Calculated properties

1. cubic Ba2VCl6 (barium vanadium chloride) (Fm-3m): PBE volumetric mass density 3.84 g cm⁻³, energy above the lowest-energy combination of other phases 84 meV/atom, E_coh 4.05 eV/atom
2. Tl2CN2 (P-3m1): r2SCAN+rVV10 volumetric mass density 7.25 g cm⁻³, E_coh 4.31 eV/atom